DFT results

formula & symmetry & theory & remark & result \\
\hline
Cs₅FeO₄ & No. 36 & r²SCAN+rVV10 & the magnetic order is undecided & magnetic moment 0.00 μB/formula unit \\
Fe₂Co₃Ga & No. 12 & GGA-PBEsol & another spin order may be lower & magnetic moment 9.47 μB per formula unit \\
Ni3Cd & Pmm2 & HSEsol & another spin order may be lower & magnetic moment 2.09 μB/formula unit \\
BaLaRuO4 & I4mm & r²SCAN & another spin order may be lower & total spin moment 1.00 μB/formula unit \\
Y₂Te₅ & No. 63 & r²SCAN & - & magnetic moment 0.00 μB/formula unit \\
IrSiO₄ & No. 4 & r²SCAN & - & total magnetic moment per formula unit 0.10 μB \\
HgPtS₂ & No. 14 & r²SCAN+rVV10 & - & net moment per formula unit 0.00 μB \\
YMn₂Si₂ & No. 139 & HSE06 & other calculations of this phase find no net moment & magnetic moment 6.81 μB per formula unit \\
Ba₂Fe₆O₁₁ & No. 5 & HSE06 & - & total magnetic moment 0.00 μB per formula unit \\
BaCdOS & No. 119 & r²SCAN & - & magnetic moment 0.00 μB per formula unit \\
InZr₃N₂ & No. 194 & r²SCAN & - & total magnetic moment per formula unit 0.00 μB \\
V9Fe3Ga4 & P-43m & r²SCAN & - & total magnetic moment per formula unit 8.90 μB \\
TaVS₅ & No. 38 & GGA-PBE & another spin order may be lower & total magnetic moment per formula unit 0.86 μB \\
TaFe₃ & No. 221 & r²SCAN & another spin order may be lower & magnetic moment 4.85 μB/formula unit \\
AgNb2Se4 & P3m1 & vdW-DF-cx & - & total spin moment 0.00 μB/formula unit \\
NbRh₂B₂ & No. 127 & r²SCAN & - & total magnetic moment 0.00 μB per formula unit \\